DFT results

| crystal | space group | method | remark | result |
|---|---|---|---|---|
| GaAlPS | R3m | r2SCAN+rVV10 | - | total magnetic moment 0.00 μB/formula unit |
| HfZrOsCo | F-43m, #216 | PBEsol | another spin order may be lower | magnetic moment 0.98 μB per formula unit |
| MgSnAsP | Cc, #9 | HSE06 | - | magnetic moment 0.00 μB per formula unit |
| MgTaCN | P4/mmm | r2SCAN | - | net magnetic moment 0.00 μB per formula unit |
| KSmP2S6 | P2_1, #4 | r2SCAN+rVV10 | 4f moments left out | net magnetic moment 0.00 μB/formula unit |
| BaCo2RuO5 | P1 | r2SCAN+U | - | net magnetic moment 0.00 μB per formula unit |
| Ti3NiGa2N | Fd-3m, #227 | r2SCAN | - | net moment per formula unit 0.00 μB |
| Y4SbTe3 | Pm-3m, #221 | r2SCAN+rVV10 | - | net magnetic moment 0.00 μB/formula unit |
| Sn2SeS | P2_1/m, #11 | r2SCAN+rVV10 | - | net magnetic moment 0.00 μB per formula unit |
| Ba4Sr4Ca4H5F19 | P3m1, #156 | HSE06 | - | total magnetic moment 0.00 μB/formula unit |
| NbCoPtAl | F-43m, #216 | r2SCAN | another spin order may be lower | total magnetic moment 1.84 μB/formula unit |
| IrPb | P6_3/mmc, #194 | PBE | - | net magnetic moment 0.00 μB per formula unit |
| CoPtAl2 | P2_1, #4 | HSE06 | another spin order may be lower | total spin moment 1.15 μB/formula unit |
| RbAu3S2 | P-3m1, #164 | r2SCAN | - | magnetic moment 0.00 μB/formula unit |
| ilmenite magnesium titanate | - | r2SCAN+U | - | total magnetic moment per formula unit 0.00 μB |
| Ta10Ir2Ga3 | Pnnm, #58 | r2SCAN | - | net magnetic moment 0.00 μB/formula unit |
| PtGa | P6_3/mmc, #194 | r2SCAN | - | total spin moment per formula unit 0.00 μB |
| Mn3CrPt12 | Im-3m, #229 | LDA | another spin order may be lower | total magnetization per formula unit 14.64 μ_B |
| Y2Ni4Ga3 | R-3m | r2SCAN | - | net magnetisation 0.00 μB per formula unit |
| LaCeNi2P2 | P-3m1, #164 | r2SCAN | - | magnetic moment per formula unit 0.93 μB |
| Ti3Pt25 | P2/m, #10 | r2SCAN | - | magnetic moment 0.00 μB per formula unit |
| KIrBr2F4 | C2/c, #15 | r2SCAN | - | total spin moment 0.00 μB per formula unit |
| Ni9Ga2Ge | P-3m1, #164 | HISS | another spin order may be lower | total spin moment 4.01 μB/formula unit |
| FePtCu2 | P4mm, #99 | r2SCAN+rVV10 | another spin order may be lower | net magnetisation 3.31 μB per formula unit |